- AgHg$_2$GaSe$_3$S (Cm, #8): DFT-PBEsol cell volume (Z = 2) 409.5 Å³
- Pb$_8$Te (R$\bar{3}$m, #166): DFT-r2SCAN cell volume V (hexagonal axes) 840.8 Å³, number of formula units Z 3